Calculated properties

tetragonal BaMgRh2H4 (space group #123)
functional: r2SCAN+rVV10
unit-cell volume (Z = 1): 94.16 Å³

anatase-type SnO2 (space group #141)
functional: optB88-vdW
unit-cell volume: 172.9 Å³
number of atoms in the cell: 12

rutile GeO2 (space group #136)
functional: DFT-LDA
unit-cell volume (6 atoms): 56.35 Å³

trigonal Sc2TlB3 (space group #164)
functional: r²SCAN
unit-cell volume (Z = 2): 161.6 Å³